With r2SCAN, we obtain for Nb1 Ru2 Sc1 (space group F-43m) a cell volume (16 atoms) of 254.7 Å³. With HSE06, we obtain for Cs1 O4 Rb2 Tc1 (space group I-42m) (remark: doubtful: the cells may be in different spin or electronic states, so their differences needn't come from the stated change) a cell volume of 356.4 Å³ and a number of atoms in the cell of 16. With r2SCAN, we obtain for YScZn3 (space group C2/m) a cell volume (20 atoms) of 391.2 Å³. Calculations on C2 Hf1 Si1 (space group P6_3mc) with PET-MAD-S 1.6 (machine-learned potential) yield a cell volume (Z = 2) of 104.9 Å³ and a volume per atom of 13.11 Å³. With rev-vdW-DF2, we obtain for C1 Pb3 Se1 (space group P3m1) a cell volume of 127.0 Å³ and a number of formula units Z of 1. With r2SCAN+rVV10, we obtain for Bi1 F1 Sb1 (space group P1) a cell volume (39 atoms) of 946.5 Å³. Calculations on Ag5 Au4 Pt1 (space group P4/mmm) with r2SCAN yield a cell volume (10 atoms) of 171.0 Å³. Calculations on RbCrI3 (space group C2/m) with HSE06 yield a cell volume (20 atoms) of 817.1 Å³ and a volume per atom of 40.85 Å³. Calculations on FeB-type YNi (space group Pnma) with LAK yield a cell volume (8 atoms) of 169.4 Å³. Calculations on wurtzite MgS with r2SCAN yield a cell volume (Z = 2) of 90.32 Å³ and a volume per atom of 22.58 Å³. With PET-OMAD-S (machine-learned potential), we obtain for Cd1 K1 Na1 S4 Sn1 (space group C2) a cell volume of 422.9 Å³ and a number of formula units Z of 2. Calculations on Sn3GeO8 (space group Pmmm) with SevenNet-l3i5 (machine-learned potential) yield a cell volume of 143.2 Å³ and a number of formula units Z of 1. With SevenNet-l3i5 (machine-learned potential), we obtain for Al7 As3 P4 (space group R3) a cell volume (hexagonal axes) of 916.9 Å³, a number of atoms in the cell of 42 and a volume per atom of 21.83 Å³. With PET-OMat-S (machine-learned potential), we obtain for Al3 Ru4 W1 (space group P4/mmm) a cell volume of 111.6 Å³ and a number of atoms in the cell of 8. Calculations on Mg7 Mo16 Ni1 O32 (space group C2) with r2SCAN+U yield a cell volume of 1354 Å³ and a number of atoms in the cell of 112. With HSE06, we obtain for Ga6PAs5 (space group C2) a cell volume of 539.7 Å³ and a number of atoms in the cell of 24. With PET-MAD-S 1.6 (machine-learned potential), we obtain for Al1 Se3 Te1 Tl1 Zn1 (space group P1) a cell volume of 194.6 Å³, a number of formula units Z of 1 and a volume per atom of 27.80 Å³. Calculations on Ca1 Ir1 N1 (space group P4_2/mmc) with r2SCAN yield a cell volume of 96.02 Å³, a number of formula units Z of 2 and a volume per atom of 16.00 Å³. Calculations on LuIn3 (space group Pm-3m) with PBEsol yield a cell volume of 92.60 Å³, a number of atoms in the cell of 4 and a volume per atom of 23.15 Å³. With MACE-MPA-0 (machine-learned potential), we obtain for Br2 Cl3 Cs2 I1 Th1 (space group Fmm2) a cell volume of 1567 Å³ and a number of atoms in the cell of 36. With rVV10, we obtain for Te8 Ti3 Zr1 (space group R-3m) a cell volume (hexagonal axes) of 1069 Å³ and a number of atoms in the cell of 36. Calculations on zincblende BeSe (space group F-43m) with r2SCAN yield a cell volume (Z = 4) of 137.5 Å³ and a volume per atom of 17.19 Å³. With PET-OMat-S (machine-learned potential), we obtain for Cu1 Ni1 Rh2 (space group Cm) a cell volume (Z = 2) of 102.7 Å³. With LDA, we obtain for NaSbTe2 (space group C2/c) a cell volume of 470.8 Å³ and a number of formula units Z of 4. Calculations on cubic BaF2 with revPBE+D3 yield a cell volume (Z = 4) of 244.7 Å³. With PBEsol, we obtain for As4 Ge1 Mg2 Si1 (space group I-4) a cell volume (16 atoms) of 383.1 Å³. With optB86b-vdW, we obtain for Bi1 Li1 O2 (space group P4mm) a cell volume of 56.28 Å³ and a number of atoms in the cell of 4. Calculations on Li1 Rb1 Te1 (space group P4/nmm) with PET-OMat-S (machine-learned potential) yield a cell volume of 197.8 Å³ and a number of formula units Z of 2. With HSE06, we obtain for MoPt3 (space group P63/mmc) a cell volume (8 atoms) of 120.4 Å³ and a volume per atom of 15.05 Å³. Calculations on Tl-2212 (Tl2Ba2CaCu2O8) with BEEF-vdW yield a cell volume of 466.5 Å³ and a number of atoms in the cell of 30. Calculations on Hg1 I3 Na1 (space group C2/m) with r2SCAN+SOC yield a cell volume (Z = 4) of 810.1 Å³. With r2SCAN, we obtain for K1 N5 (space group Cmcm) a cell volume of 381.6 Å³ and a number of atoms in the cell of 24.